{"formula": "Ti2Rh3Ir3", "sg": "Pmmm", "xc": "r2SCAN", "ε′(633 nm)": 13, "imaginary permittivity ε″ at 633 nm": 43}
{"formula": "Ni3Bi4", "sg": "C2/m", "xc": "r2SCAN", "ε′(633 nm)": -9.4, "imaginary permittivity ε″ at 633 nm": 21}
{"formula": "Ti4ZnGeN2", "sg": "P-6m2", "xc": "r2SCAN", "ε′(633 nm)": -0.93, "imaginary permittivity ε″ at 633 nm": 18}
{"formula": "Y2NiIrIn4", "sg": "Amm2", "xc": "r2SCAN", "ε′(633 nm)": 0.80, "imaginary permittivity ε″ at 633 nm": 19}
{"formula": "Sr3Mg11", "sg": "Immm", "xc": "r2SCAN", "ε′(633 nm)": -15, "imaginary permittivity ε″ at 633 nm": 12}
{"formula": "Ba2PtSn3", "sg": "Pmm2", "xc": "r2SCAN", "ε′(633 nm)": 1.4, "imaginary permittivity ε″ at 633 nm": 13}
{"formula": "Y3BiSe2", "sg": "P-3m1", "xc": "r²SCAN+rVV10", "ε′(633 nm)": 0.08, "imaginary permittivity ε″ at 633 nm": 7.1}
{"formula": "TiSe2", "sg": "R-3m", "xc": "r²SCAN+rVV10", "ε′(633 nm)": -1.5, "imaginary permittivity ε″ at 633 nm": 7.5}
{"formula": "La2Pd3AuSn4", "sg": "P-4m2", "xc": "r2SCAN", "ε′(633 nm)": -5.0, "imaginary permittivity ε″ at 633 nm": 16}
{"formula": "Hf3Nb2B6", "sg": "Cmmm", "xc": "r2SCAN", "ε′(633 nm)": 7.5, "imaginary permittivity ε″ at 633 nm": 20}
{"formula": "YTi2Rh3", "sg": "P4/mmm", "xc": "r2SCAN", "ε′(633 nm)": 3.6, "imaginary permittivity ε″ at 633 nm": 20}
{"formula": "Pd4Pt15Ag", "sg": "P4/mmm", "xc": "r2SCAN", "ε′(633 nm)": -25, "imaginary permittivity ε″ at 633 nm": 22}
{"formula": "Sr2BiS4", "sg": "Pbam", "xc": "r²SCAN+rVV10", "ε′(633 nm)": 3.5, "imaginary permittivity ε″ at 633 nm": 1.0}
{"formula": "SrPtGa2Si", "sg": "Imm2", "xc": "r2SCAN", "ε′(633 nm)": 4.4, "imaginary permittivity ε″ at 633 nm": 17}
{"formula": "Ba2Pd6SnB", "sg": "R-3m", "xc": "r2SCAN", "ε′(633 nm)": 1.8, "imaginary permittivity ε″ at 633 nm": 20}
{"formula": "La2IrSn", "sg": "Cmcm", "xc": "r2SCAN", "ε′(633 nm)": 2.3, "imaginary permittivity ε″ at 633 nm": 13}
{"formula": "Zr2IrAl", "sg": "P2_1/m", "xc": "r2SCAN", "ε′(633 nm)": 2.7, "imaginary permittivity ε″ at 633 nm": 20}
{"formula": "TiMoAl6", "sg": "P4/mmm", "xc": "r2SCAN", "ε′(633 nm)": 8.1, "imaginary permittivity ε″ at 633 nm": 21}
{"formula": "BaAg6Al4", "sg": "P-6m2", "xc": "r2SCAN", "ε′(633 nm)": -12, "imaginary permittivity ε″ at 633 nm": 13}
{"formula": "Ti2RuPt5", "sg": "Pbam", "xc": "r2SCAN", "ε′(633 nm)": 16, "imaginary permittivity ε″ at 633 nm": 39}
{"formula": "La2Mg3Zn2", "sg": "C2/m", "xc": "r2SCAN", "ε′(633 nm)": -9.8, "imaginary permittivity ε″ at 633 nm": 24}
{"formula": "La2ScAu3Al4", "sg": "P-4m2", "xc": "r2SCAN", "ε′(633 nm)": -3.9, "imaginary permittivity ε″ at 633 nm": 17}
{"formula": "LaYNi2Ga2", "sg": "P-3m1", "xc": "r2SCAN", "ε′(633 nm)": -6.3, "imaginary permittivity ε″ at 633 nm": 14}
{"formula": "CaPdGe", "sg": "Pnma", "xc": "r2SCAN", "ε′(633 nm)": -3.9, "imaginary permittivity ε″ at 633 nm": 7.4}
{"formula": "ordered Sr0.75Ca0.25Sn3", "sg": "P4/mmm", "xc": "r2SCAN", "ε′(633 nm)": -31, "imaginary permittivity ε″ at 633 nm": 20}
{"formula": "Cu10Ge3", "sg": "P63/m", "xc": "r2SCAN", "ε′(633 nm)": -15, "imaginary permittivity ε″ at 633 nm": 24}
{"formula": "ScMgIn", "sg": "P6_3/mmc", "xc": "r2SCAN", "ε′(633 nm)": -1.6, "imaginary permittivity ε″ at 633 nm": 13}
{"formula": "TlSn2Br6", "sg": "C2/m", "xc": "r²SCAN+rVV10", "ε′(633 nm)": 3.1, "imaginary permittivity ε″ at 633 nm": 0.52}
{"formula": "CuAsSe2", "sg": "Cm", "xc": "r²SCAN+rVV10", "ε′(633 nm)": 13, "imaginary permittivity ε″ at 633 nm": 7.7}
{"formula": "YZr2Rh2", "sg": "I4/mmm", "xc": "r2SCAN", "ε′(633 nm)": 3.3, "imaginary permittivity ε″ at 633 nm": 20}
{"formula": "Li6Au5Zn", "sg": "C2/m", "xc": "r2SCAN", "ε′(633 nm)": -19, "imaginary permittivity ε″ at 633 nm": 9.0}
{"formula": "SrPtZnGe2", "sg": "I-4m2", "xc": "r2SCAN", "ε′(633 nm)": 5.4, "imaginary permittivity ε″ at 633 nm": 12}